crystal & space group & system & functional & remark & average length of the copper–oxygen bonds in this structure [angstrom] & average length of the phosphorus–oxygen bonds in this structure [angstrom] \\
\hline
Cu1.25P0.75O & Pn-3m & random alloy & r²SCAN & The cell didn't keep the structure that is given, since its atoms moved up to 3.6 Å from their sites and it was strained by 7%, so its values are those of a distorted form & 2.41 & 2.62 \\